Calculated properties

monoclinic Cl17 P1 W6 (C2, monoclinic), temperature: 300 K by r2SCAN+U+rVV10 → cutoff frequency for 50% of the phonon heat transport in 100 nm grains 23 cm^-1, cutoff frequency for 90% of the phonon heat transport in 100 nm grains 56 cm^-1
monoclinic Ba1 Mo2 O14 P4 (C2/c, monoclinic), temperature: 300 K by r2SCAN+U → cutoff frequency for 50% of the phonon heat transport in 100 nm grains 66 cm^-1, cutoff frequency for 90% of the phonon heat transport in 100 nm grains 231 cm^-1